DFT results

- La2MgCu (P4/mmm): DFT (r2SCAN) La 5d PDOS per atom integrated over occupied states 2.6, occupied La 5d band center relative to the Fermi level -1.55 eV, La 4f PDOS per atom integrated over occupied states 0.1, occupied La 4f band center relative to the Fermi level -1.14 eV, Cu 3d PDOS per atom integrated over occupied states 9.7, occupied Cu 3d band center relative to the Fermi level -3.08 eV
- Mg8Rh2Pt (C2/m): DFT (r2SCAN) ρλ product along the least favorable axis 16.1 ×10⁻¹⁶ Ω m²
- Hf2Ta3Ir (P6_3/mmc): DFT (r2SCAN) magnitude of C_Q(Ta) 664 MHz, highest ν_NQR(Ta) 127 MHz
- Fr2TlSbI6 (Fm-3m): r2SCAN+rVV10 energy above the ground-state hull 36 meV per atom, density 5.29 g/cc, formation energy with SOC -0.972 eV atom⁻¹
- PbCdSn2Br8 (P2/m): r2SCAN+rVV10 Pb 6s PDOS per atom integrated over occupied states 2.0, normalized first moment of the occupied Pb 6s projected density of states about the VBM -7.06 eV, Pb 6p PDOS per atom integrated over occupied states 1.4, Cd 4d PDOS per atom integrated over occupied states 10, normalized first moment of the occupied Cd 4d projected density of states about the VBM -8.17 eV, Sn 5s PDOS per atom integrated over occupied states 2.0
- Sc3Pt2Si4 (C2/m): DFT (r2SCAN) reflectance at 450 nm 47 %, reflectance at 550 nm 52 %, reflectance at 633 nm 55 %, reflectance at 650 nm 55 %
- C9H9Cl2N3O3S (P-1): hybrid DFT (HSE06) theoretical bandgap 5.00 eV
- Cs4NpF10 (I4/m): r2SCAN+U enthalpy of formation -3.07 eV atom⁻¹
- V2Ni6Ir (C2/m): DFT (r2SCAN) ρλ product along the least favorable axis 14.1 ×10⁻¹⁶ Ω m²
- CaCo2As2 (P4/nmm): DFT (r2SCAN) theoretical bandgap 0.00 eV
- La2Si4CN6 (Pnma), hole-type charge carriers: r2SCAN+SOC thermopower at 600 K for a doping level of 1e+18 cm⁻³ 664 μV K⁻¹, thermopower at 600 K for a doping level of 1e+19 cm⁻³ 466 μV K⁻¹, thermopower at 600 K for a doping level of 1e+20 cm⁻³ 272 μV K⁻¹, thermopower at 600 K for a doping level of 1e+21 cm⁻³ 104 μV K⁻¹
- BaSn4 (Cmcm): DFT (r2SCAN) Ba 5d PDOS at E_F (states/eV/Ba atom) 0.37, Sn 5s PDOS at E_F (states/eV/Sn atom) 0.068, Sn 5p PDOS at E_F (states/eV/Sn atom) 0.43
- LiBaP (P6_3/mmc), CB electrons: r2SCAN+SOC thermopower at 300 K for a doping level of 1e+18 cm⁻³ -534 μV K⁻¹, thermopower at 300 K for a doping level of 1e+19 cm⁻³ -338 μV K⁻¹, thermopower at 300 K for a doping level of 1e+20 cm⁻³ -159 μV K⁻¹, thermopower at 300 K for a doping level of 1e+21 cm⁻³ -47 μV K⁻¹
- BaGeTeO6 (P312): r2SCAN+rVV10 atomic volume 14.5 Å³/atom
- C14H20Cl2N4O4 (P-1): r2SCAN+rVV10 V_zz at the Cl nucleus 33.6 ×10²¹ V/m², asymmetry parameter of the electric field gradient at Cl 0.22, magnitude of C_Q(Cl) 66.4 MHz, highest ν_NQR(Cl) 33.5 MHz
- Pd2AgAu3In3 (P-62m): DFT (r2SCAN) density 12.8 g/cc
- ScMgZrTi (P4mm): DFT (r2SCAN) logarithmic derivative of the magnetic moment with respect to volume 2.35, modulus of hydrostatic compression 65.6 GPa
- Mg6In5Al (Immm): DFT (r2SCAN) C44 17.0 GPa, C55 23.2 GPa, C66 17.9 GPa
- MoNi2Si2 (P4/mbm): DFT (r2SCAN) real part of the dielectric constant at a wavelength of 633 nm 15, imaginary permittivity ε″ at 633 nm 13
- Cd2Hg2ZnS5 (R3m), +0.75% biaxial strain in the (0001) plane: DD-RSH-CAM theoretical bandgap 1.45 eV
- Sc4Co2CuGa (R-3m): r2SCAN+SOC magnetic anisotropy energy density 0.024 MJ/m³, MCA energy 0.010 meV per magnetic atom, spin magnetization 0.12 T
- Sr2RhAuIn4 (Amm2): DFT (r2SCAN) Sr 4d PDOS at E_F (states/eV/Sr atom) 0.35, Rh 4d PDOS at E_F (states/eV/Rh atom) 0.47, Au 5d PDOS at E_F (states/eV/Au atom) 0.063, In 5s PDOS at E_F (states/eV/In atom) 0.054, In 5p PDOS at E_F (states/eV/In atom) 0.42
- Sr7Sn(BO3)6 (R-3): DFT (r2SCAN) electronic part of the relative permittivity (ε_el) 2.97, lattice contribution to the static dielectric constant 8.19, refractive index 1.72, double refraction 0.009, reflectivity below the band gap 0.071, electronic polarizability volume 39.3 Å³ per formula unit
- Sc3PdGaAl2Ge2 (Amm2): DFT (r2SCAN) unscreened Drude plasma frequency ħω_p 3.03 eV, smallest eigenvalue of the unscreened plasma frequency tensor 2.56 eV, lowest-energy plasmon 15.73 eV, solar absorptance α_s (opaque) 48 %, T_vis of a 10 nm film 20 %, spectral extent of optical hyperbolicity 0.00 eV
- Cu2ZnSnSe2S2 (Fmm2): r2SCAN+rVV10 G-modulus 29 GPa, Young modulus 76 GPa
- Ag2Ga2TeS3 (C2), F_{S}, site 4c at 0.25 0.71 0.7: r2SCAN with HSE06 band edges zero-phonon energy for hole capture at a centre of charge -1 1.34 eV, relaxation energy for hole capture in charge state -1 0.44 eV, average phonon energy for hole capture in charge state -1 18 meV, classical activation energy for non-radiative capture of a hole by the defect with charge -1 0.46 eV, PL peak position for radiative hole capture by the -1 charge state 0.90 eV, emission bandwidth at 300 K for hole capture by a center of charge -1 0.36 eV
- Ba2SnBiSb (Pmmn): r2SCAN+rVV10 shortest Sn–Sb distance 2.94 Å, shortest Sn–Bi distance 3.10 Å, shortest Ba–Sb distance 3.62 Å
- KAuThTe3 (Cmcm): r2SCAN+rVV10 energy above the ground-state hull 0.0 meV per atom, cohesive energy E_c 4.25 eV atom⁻¹, density 7.14 g/cc, formation energy with SOC -1.140 eV atom⁻¹
- Sc4SeS3 (Cmmm): DFT (r2SCAN) C44 33.8 GPa, C55 98.3 GPa, C66 38.7 GPa
- Ca5(BO3)3F (Cm), Si on B's site, site 4b at 0.42 0.3 0.05: r2SCAN with HSE06 band edges transition level ε(+/−) measured from the VBM 4.74 eV, transition level ε(+/−) measured down from the CBM 1.30 eV
- TiCoPtGa (100) surface (I-4m2), 7.7 Å film: PET-OMat-S (machine-learned potential) E_surf 1.94 J/m^2
- NiPt2Ag (P4/mmm): DFT (r2SCAN) enthalpy of formation -0.08 eV atom⁻¹